Crystal	Space group	Method	Result
Tl2LaLi	Fm-3m, No. 225	DFT (r2SCAN)	ΔE_hull 27 meV/atom; cohesive energy 2.86 eV/atom; total DOS at the Fermi energy 0.38 per eV per atom; bare linear specific-heat coefficient γ_b 3.60 mJ/(mol K²); calculated density 8.55 g/cm^3; spin-orbit-corrected formation energy per atom -0.490 eV/atom
Mg6PdAg5	P2/m	DFT (r2SCAN)	ΔE_hull 1 meV/atom; cohesive energy 2.69 eV/atom; total DOS at the Fermi energy 0.29 per eV per atom; bare linear specific-heat coefficient γ_b 8.3 mJ/(mol K²); calculated density 6.21 g/cm^3